HSE gives SrNiSn₃ (Fmm2) a unit cell volume (Z = 4) of 488.0 Å³.
r²SCAN+rVV10 predicts that BeCdSn₂As₄ (I4̄2m) has a unit cell volume of 395.2 Å³, a number of formula units Z of 2 and a volume per atom of 24.70 Å³.
r²SCAN gives Sc₂HfO (P6₃/mmc) a unit cell volume (8 atoms) of 136.8 Å³.
r²SCAN+D3(BJ) gives GeO2 (P63/mmc) a unit cell volume of 247.4 Å³ and a number of atoms in the cell of 12.
r²SCAN predicts that RbNbS₃ (Cmc2₁) has a unit cell volume (Z = 4) of 586.6 Å³.
MACE-MPA-0 (machine-learned potential) predicts that RbBi2 (Fd-3m) has a unit cell volume (Z = 8) of 915.0 Å³ and a volume per atom of 38.12 Å³.
PET-OMat-S (machine-learned potential) predicts that La₃Pb₇ (Cmmm) has a unit cell volume of 624.7 Å³ and a number of atoms in the cell of 20.
optB86b-vdW+U predicts that CsCd2GaSe4 (I-42m) has a unit cell volume of 468.9 Å³ and a number of atoms in the cell of 16.
PBE+D3(BJ) gives MgCdSnGeO6 (R3) a unit cell volume (hexagonal axes) of 336.2 Å³ and a number of atoms in the cell of 30.
r²SCAN+U gives Na₂Co₅O₁₀ (C2/m) a unit cell volume (Z = 2) of 377.4 Å³ and a volume per atom of 11.10 Å³.
LDA gives spinel In₂CdS₄ a unit cell volume (Z = 8) of 1257 Å³ and a volume per atom of 22.44 Å³.
r²SCAN predicts that Cs₂RbInF₆ (Fm3̄m) has a unit cell volume of 847.6 Å³ and a number of atoms in the cell of 40.
MACE-MPA-0 (machine-learned potential) predicts that TaMoCo₅Cu (P4/mmm) has a unit cell volume of 96.16 Å³ and a number of formula units Z of 1.
LDA predicts that HfSeHI (Cm) has a unit cell volume of 153.2 Å³ and a number of formula units Z of 2.
r²SCAN predicts that Pd6Cu5Te (Immm) has a unit cell volume of 338.4 Å³ and a number of atoms in the cell of 24.
MACE-MPA-0 (machine-learned potential) gives D022 TaAl3 (I4/mmm) a unit cell volume (8 atoms) of 122.3 Å³.
r²SCAN predicts that Ca₂ZnGa₃ (Cm) has a unit cell volume of 249.2 Å³ and a number of atoms in the cell of 12.
LDA gives KNa2Au3Sb2 (R-3m) a unit cell volume (hexagonal axes) of 581.4 Å³, a number of formula units Z of 3 and a volume per atom of 24.22 Å³.
HSE gives HfTi₂Ta₂N₅ (R3̄m) a unit cell volume (hexagonal axes, 30 atoms) of 307.3 Å³.
r²SCAN gives Sn₅Pb₂Si₃ (Imm2) a unit cell volume (20 atoms) of 623.9 Å³.
r²SCAN predicts that YNiZn (P-62m) has a unit cell volume of 158.7 Å³ and a number of atoms in the cell of 9.
GGA-PBEsol gives KZn4P3 (R-3m) a unit cell volume (hexagonal axes, 24 atoms) of 466.3 Å³ and a volume per atom of 19.43 Å³.
r²SCAN+rVV10 predicts that NaHfSeS (R3̄m) has a unit cell volume (hexagonal axes) of 489.4 Å³ and a number of formula units Z of 6.
GGA-PBEsol gives Pd2InSb (Pmn21) a unit cell volume (8 atoms) of 151.9 Å³.
r²SCAN+rVV10 gives Cs2CeSnSe4 (P2/m) a unit cell volume of 268.6 Å³ and a number of formula units Z of 1.
r²SCAN+rVV10 gives Ca₂ZnBiSb (Pmmn) a unit cell volume (Z = 2) of 286.3 Å³.
HSE gives Zr₃Te₂Se (R32) a unit cell volume (hexagonal axes) of 404.0 Å³ and a number of formula units Z of 3.
GGA-PBEsol predicts that Sr2Fe4P3Br3 (Amm2) has a unit cell volume (Z = 2) of 501.8 Å³.
HSE predicts that Nb3Cu2 (I4/mmm) has a unit cell volume of 156.9 Å³ and a number of formula units Z of 2.
GGA-PBE gives Ga₃AlSb₄ (R3m) a unit cell volume (hexagonal axes) of 732.3 Å³ and a number of formula units Z of 3.
PBE0 gives Na₂BiOF₅ (I4mm) a unit cell volume of 325.0 Å³ and a number of formula units Z of 2.
MACE-MPA-0 (machine-learned potential) predicts that MgSeO (R3m) has a unit cell volume (hexagonal axes, Z = 3) of 148.0 Å³.